Computed values

r2SCAN, intrinsic part, bands filled at 300 K predicts that IrSc2 in Fd-3m has a collinear spin Hall conductivity from r2SCAN with spins parallel to the spin current of 0 ħ/e S/cm and a spin Hall conductivity (r2SCAN) of -28 ħ/e S/cm. HSE06 with spin–orbit coupling gives holes in Ca2NCl (calcium nitride chloride) in R-3m (remark: The holes are so heavy that they may hop rather than move in bands, which the calculation assumes) a highest power factor normalised by the relaxation time at 300 K of 36 ×10¹⁰ W/(m K² s), a highest power factor normalised by the relaxation time at 600 K of 37 ×10¹⁰ W/(m K² s) and a highest power factor normalised by the relaxation time at 900 K of 37 ×10¹⁰ W/(m K² s). PBEsol on HSE06 bands with spin–orbit coupling gives ordered CdS0.5Se0.5 in P-4m2 (remark: doubtful) a direction-averaged μ_e at 300 K of 545.7 cm²/(V s), an electron mobility in the ab plane at 300 K of 548.7 cm²/(V s), an electron mobility μ_e in the c direction at 300 K of 539.9 cm²/(V s), an electron mobility at 300 K averaged over directions in the strained plane of 544.3 cm²/(V s), a mobility of electrons along the normal to the strained plane at T = 300 K of 548.7 cm²/(V s) and a directionally averaged hole mobility at 300 K of 40.87 cm²/(V s). r²SCAN gives As3P3SSc8 in R-3m a lightness in the CIE L*a*b* color space of 68, a CIE 1976 a* coordinate of 0.00, a CIE 1976 b* coordinate of 1 and a CIELAB chroma of 1. r²SCAN gives Co3Al in Pm-3m a Re(ε) at 633 nm of -7.0 and an ε_2 at 633 nm of 16. r2SCAN+U gives BaCo4O12Sb2 in I4/m (remark: without LO-TO splitting) a maximum zone-center phonon frequency (no LO-TO splitting) of 804 cm-1. r2SCAN+U+rVV10 predicts that K4CrCl6 in P4/mnc has a net magnetic moment μ of 0.00 μB/atom. r2SCAN+rVV10 gives LaOSe in Cmce a mass density of 6.24 g/cm^3, a ΔE vs. competing phases of 25 meV/atom and a crystal binding energy relative to isolated atoms of 6.13 eV/atom.